DFT results

Sc2SiO4(CO3) (P-1), valence-band holes | r²SCAN with spin–orbit coupling (remark: The holes are so heavy that they may hop rather than move in bands, which the calculation assumes) | maximum power factor divided by relaxation time at 300 K 9.5 ×10¹⁰ W/(m K² s) | maximum power factor divided by relaxation time at 600 K 10 ×10¹⁰ W/(m K² s) | maximum power factor divided by relaxation time at 900 K 9.5 ×10¹⁰ W/(m K² s)
ordered Cd0.2Zn0.8Se0.8S0.2 (Imm2), free carriers (electrons) | HSE06 with spin–orbit coupling | maximum power factor divided by relaxation time at 300 K 1.5 ×10¹⁰ W/(m K² s) | maximum power factor divided by relaxation time at 600 K 4.1 ×10¹⁰ W/(m K² s) | maximum power factor divided by relaxation time at 900 K 7.4 ×10¹⁰ W/(m K² s)
BaInAlF6 (P3m1), valence-band holes | HSE06 with spin–orbit coupling | maximum power factor divided by relaxation time at 300 K 20 ×10¹⁰ W/(m K² s) | maximum power factor divided by relaxation time at 600 K 42 ×10¹⁰ W/(m K² s) | maximum power factor divided by relaxation time at 900 K 53 ×10¹⁰ W/(m K² s)
BaAs2 (Pc), electrons | r²SCAN with spin–orbit coupling (remark: The undoped crystal's own electrons and holes change the coefficient by 10 μV/K or more up to 10¹⁸ per cm³ at 600 K and up to 10¹⁹ at 900 K, and the second set's often at heavier doping and lower temperature too. Those values hang on the gap, and on giving electrons and holes the same relaxation time. r2SCAN usually makes a gap too narrow. HSE06 gives these bands a gap of 0.82 eV) | (PF/τ)_max (300 K, abs(S) ≥ 100 μV/K) 3.5 ×10¹⁰ W/(m K² s) | (PF/τ)_max (600 K, abs(S) ≥ 100 μV/K) 14 ×10¹⁰ W/(m K² s)